HSE06 predicts that the complex formed by an As substitutional on N and a B substitutional on Ga in wurtzite GaN (remark: As_N–B_Ga(+4) may not be converged) has an association energy (Fermi energy at the valence band edge, > 0 is attractive) of 2.08 eV. HSE06 gives Al on Hf's site next to Mg on Hf's site in monoclinic HfO2 (P21/c) (remark: the host may rearrange around Al_Hf–Mg_Hf(0); the host may rearrange around Al_Hf(+1); the host may rearrange around Mg_Hf(+2)) an association energy (Fermi level at the host's own trapped hole's level, > 0 is attractive) of 0.18 eV. PBE0 gives the complex formed by a Nb substitutional on Zr and the H interstitial in m-ZrO₂ an association energy (Nb_Zr• + Hᵢ• → (Nb_Zr-Hᵢ)••, > 0 is attractive) of -0.11 eV, an association energy (Nb_Zr× + Hᵢ• → (Nb_Zr-Hᵢ)•, > 0 is attractive) of 0.09 eV, an association energy (Nb_Zr• + Hᵢ′ → (Nb_Zr-Hᵢ)×, > 0 is attractive) of 0.68 eV, an association energy (Nb_Zr× + Hᵢ′ → (Nb_Zr-Hᵢ)′, > 0 is attractive) of 0.26 eV and an association energy (Nb_Zr′ + Hᵢ′ → (Nb_Zr-Hᵢ)′′, > 0 is attractive) of -0.06 eV. PBE0 gives C on O's site next to S on O's site in beta-Ga2O3 (C2/m) (remark: the host may rearrange around C_O(+2)) an association energy (C_O•• + S_O× → (C_O-S_O)••, > 0 is attractive) of 0.56 eV. HSE06 predicts that Si on Al's site next to a vacancy of Al in theta-Al2O3 (C2/m) (remark: v_Al(-3) may not be converged) has an association energy (Fermi energy at mid-gap, > 0 is attractive) of 1.48 eV and an association energy (Fermi energy at the conduction band edge, > 0 is attractive) of 0.72 eV. HSE06 predicts that the complex formed by Sn at a substitutional site and the C interstitial in c-Si has an association energy (Sn_Si× + Cᵢ• → (Sn_Si-Cᵢ)•, > 0 is attractive) of 0.41 eV, an association energy (Sn_Si× + Cᵢ× → (Sn_Si-Cᵢ)×, > 0 is attractive) of 0.41 eV and an association energy (Sn_Si× + Cᵢ′ → (Sn_Si-Cᵢ)′, > 0 is attractive) of 0.36 eV.